First-principles data

hexagonal Sc3RuGa2Zn3 (space group P-62m, No. 189) / r²SCAN-L / conventional cell volume 156.2 Å³ / number of atoms in the cell 9
cubic Au4BiSb3 (space group Pm-3m, No. 221) / r²SCAN / conventional cell volume 190.1 Å³ / number of formula units Z 1 / volume per atom 23.76 Å³
tetragonal Pr4SbTe3 (space group I4/mmm, No. 139) / r²SCAN / cell volume V (16 atoms) 530.9 Å³
monoclinic Pb4Se2TeS (space group Cm, No. 8) / r²SCAN / unit-cell volume 480.3 Å³ / number of formula units Z 2
hexagonal TaWPt6 (space group P-6m2, No. 187) / HISS+SOC / volume of the conventional unit cell 121.0 Å³ / number of formula units Z 1 / volume per atom 15.13 Å³
trigonal GeBi4Te7 (space group P-3m1, No. 164) / GFN1-xTB (tight binding) / cell volume V 346.5 Å³ / number of formula units Z 1
Pb2HfTiO6 (space group Amm2) / PBE / cell volume 278.3 Å³ / number of formula units Z 2
rhombohedral AlSe (space group R-3m, No. 166) / HSE06+D3 / cell volume (hexagonal axes) 287.8 Å³ / number of atoms in the cell 12 / volume per atom 23.98 Å³
trigonal AgCuGa (space group P3m1, No. 156) / PBEsol / unit cell volume 44.10 Å³ / number of formula units Z 1
orthorhombic TiAlSi (space group Fdd2, No. 43) / PBEsol / unit cell volume (Z = 8) 360.7 Å³ / volume per atom 15.03 Å³
monoclinic LiCuIn2Te3Se (space group Cm, No. 8) / PBEsol / unit-cell volume (Z = 2) 466.8 Å³
tetragonal TaGa3 (space group I4/mmm, No. 139) / r²SCAN / cell volume (Z = 2) 124.4 Å³